Simulation summary

At the PBEsol level, the (10-10) facet of K2MnGeF6 [R-3] (5.2 Å film) shows a surface ionization energy of 3.02 eV.

According to HSE06, the (0 0 1) facet of DyAgSe2 [P212121] (Se termination above DyAg, Se and Se, from the bulk band edges) (remark: 4f levels left out) has a surface ionization energy of 6.35 eV.

At the r²SCAN+rVV10 level, the (10-10) surface of CsScO(CO3) [P-62m] shows a surface ionization energy of 5.53 eV.

According to HSE06, the (1 1 2) facet of scheelite-type SrMoO4 [I41/a] (O termination above O, from the bulk band edges) has a surface ionization energy of 8.33 eV.

According to HSE06, the (001) surface of YInGaN3 [P21] (10.6 Å film) has a surface ionization energy of 4.17 eV.

At the r2SCAN level, the (100) surface of Ba3MgGeN4 [Pnna] (ending in 2 Ba over 2 N and 2 N, from the bulk band edges) (remark: The ionisation energy lies outside the usual range, so it may be wrong) shows a surface ionization energy of 1.37 eV.

At the r2SCAN level, the (0 1 0) facet of BiScO4 [P2/c] (2 O termination above Sc, from the bulk band edges) shows a surface ionization energy of 7.57 eV.

At the MS2 level, the (11-20) facet of ordered Ga0.5Al0.5P0.5As0.5 [P3m1] (7.8 Å film) shows a surface ionization energy of 5.68 eV.